{"compound": "orthorhombic ScCoAl (100)", "space_group": "Amm2", "method": "r²SCAN", "remark": "on the Sc side of (100), N next to Al and Sc, H to Sc", "energy of dissociatively adsorbed NH3 with adjacent fragments, using the r²SCAN functional [eV]": -1.56}